| Crystal | Symmetry | Case | Functional | Remark | Result | lab value |
|---|---|---|---|---|---|---|
| PdLi2H4 | I4/mmm, tetragonal | - | DFT-HSE06 | - | density 3.155 g/cm³; mean distance to the nearest neighbour 1.798 Å; lattice constant a 4.828 Å; lattice constant c 5.616 Å; mean distance from the Li site to its 8 nearest neighbours 2.211 Å | - |
| Sn2BaP2 | R-3m, rhombohedral | - | r2SCAN+rVV10 | - | density 5.30 g/cm³; cohesive energy 3.86 eV/atom; states at Fermi level 0.014 per eV per atom | - |
| glassy 71ZnO–15.5In2O3–13.5Ga2O3 (mol%) | - | - | r2SCAN+rVV10 | a learned potential made the glass | density 5.78 g/cm³ | - |
| glassy 70SnO2–30MgO (mol%) | - | - | r2SCAN+rVV10 | a learned potential made the glass | density 5.84 g/cm³ | - |
| LuZnRbBr6 | P312, trigonal | - | DFT-r2SCAN | - | density 4.154 g/cm³; mean distance to the nearest neighbour 2.739 Å; lattice constant a 6.948 Å; lattice constant c 7.700 Å; mean distance from the Lu site to its 6 nearest neighbours 2.745 Å | - |
| CeKGeSe4 | P2_1, monoclinic | - | DFT-r2SCAN | - | density 4.45 g/cm³; energy above competing phases -33 meV/atom; cohesive energy 4.04 eV/atom | CeKGeSe4 (monoclinic): density 4.57 g/cm³ (calculated from X-ray cell) |
| cubic NbSrO3 | - | -1% biaxial strain in the (001) plane | DFT-r2SCAN | - | density 5.839 g/cm³; mean distance to the nearest neighbour 2.171 Å; shortest distance from O to its first shell of neighbours 1.999 Å; longest distance from O to its first shell of neighbours 2.033 Å; strain normal to the (001) plane 0.652 % | - |
| CaTiMoP3O12 | R3c, rhombohedral | - | r2SCAN+U | - | density 3.25 g/cm³; energy above competing phases 14 meV/atom | - |
| Sc3AsSe6 | C2, monoclinic | - | r2SCAN+rVV10 | - | density 4.64 g/cm³; energy above competing phases 6 meV/atom; cohesive energy 4.70 eV/atom | - |
| Cu12Cd6Sn5MoTe17Se6Br | P1 | - | r2SCAN+rVV10 | - | density 6.00 g/cm³; energy above competing phases 88 meV/atom; cohesive energy 3.19 eV/atom | - |
| CdScSbTe | P6_3mc, hexagonal | - | DFT-r2SCAN | - | density 5.59 g/cm³; energy above competing phases 49 meV/atom; cohesive energy 3.27 eV/atom | - |
| CoMgSb6 | P-1, triclinic | - | r2SCAN+rVV10 | - | density 6.42 g/cm³; energy above competing phases 90 meV/atom; cohesive energy 3.04 eV/atom; states at Fermi level 0.12 per eV per atom | - |
| TaGaO4 | Pnc2, orthorhombic | no spin | DFT-r2SCAN | - | density 8.19 g/cm³; cohesive energy 6.35 eV/atom | - |
| Mn3As | Cmcm | - | DFT-r2SCAN | - | density 6.70 g/cm³; energy above competing phases -3 meV/atom; cohesive energy 3.41 eV/atom; states at Fermi level 0.35 per eV per atom | - |
| Pt4Sr2Ge3As | P-4m2, tetragonal | - | DFT-r2SCAN | - | density 10.5 g/cm³ | - |
| CuCo4La | P-6m2, hexagonal | - | DFT-r2SCAN | - | density 8.30 g/cm³ | - |
| CdAgTi4C2 | P-6m2, hexagonal | - | DFT-r2SCAN | - | density 6.23 g/cm³; energy above competing phases 36 meV/atom; cohesive energy 5.31 eV/atom; states at Fermi level 0.56 per eV per atom | - |
| TiNb2O5 | Cc | - | r2SCAN+U | - | density 5.73 g/cm³; energy above competing phases 25 meV/atom | - |
| Zr2AlGeSi2 | Amm2 | - | DFT-r2SCAN | - | density 5.38 g/cm³; cohesive energy 5.36 eV/atom; states at Fermi level 0.259 per eV per atom | - |
| VLaGe3 | P6_3/mmc, hexagonal | - | DFT-r2SCAN | - | density 6.86 g/cm³; energy above competing phases -45 meV/atom; cohesive energy 4.69 eV/atom; states at Fermi level 0.12 per eV per atom | - |
| In3YSb2Se6 | Cm | - | DFT-HSE06 | - | density 5.382 g/cm³; mean distance to the nearest neighbour 2.848 Å; lattice constant a 7.105 Å; lattice constant b 12.31 Å; lattice constant c 8.457 Å; β of the conventional cell 106.3 ° | - |
| glassy 30.2Ta2O5–28.6Al2O3–41.3TiO2 (mol%) | - | - | r2SCAN+rVV10 | a learned potential made the glass | density 5.46 g/cm³ | - |
| Mg3TaO5 | I-4m2 | - | DFT-r2SCAN | - | density 5.25 g/cm³; energy above competing phases 234 meV/atom; cohesive energy 5.79 eV/atom; states at Fermi level 0.09 per eV per atom | - |
| GaTi2Ge | P4/mmm, tetragonal | - | DFT (LDA) | - | density 6.74 g/cm³; energy above competing phases 139 meV/atom; states at Fermi level 0.56 per eV per atom | - |